DFT results

Task: estimate the r²SCAN+U result for Ba2FeCrO5 (P4/nmm) (remark: the magnetic order is undecided).
Answer: total magnetic moment 2.00 μB/formula unit

Q: What does r²SCAN+rVV10 give for Ni3In (Pm-3m)?
A: The total magnetic moment is 0.94 μB/formula unit.

Q: What does r²SCAN+rVV10 give for OsAsSe (P21/c)?
A: The total magnetic moment is 0.00 μB/formula unit.

Task: estimate the r²SCAN+rVV10 result for Ba2In2Sb3 (C2/m).
Answer: total magnetic moment 0.00 μB/formula unit

Q: What does r²SCAN+rVV10 give for AgTcCl6 (P-1)?
A: The total magnetic moment is 2.0 μB/formula unit.

Q: What does DFT (r2SCAN) give for LaTa5N4 (P63/mmc)?
A: The total magnetic moment is 0.00 μB/formula unit.

Task: estimate the r²SCAN+rVV10 result for HfTc2Sb (Fm-3m).
Answer: total magnetic moment 0.00 μB/formula unit

Q: What does DFT (r2SCAN) give for Rh2FeSn (Fm-3m)?
A: The total magnetic moment is 0.00 μB/formula unit.